Computed values

crystal	symmetry	theory	maximum spin moment within an atomic sphere [Bohr magnetons]
NbNi2Pt6	C2/m	r2SCAN meta-GGA	0.62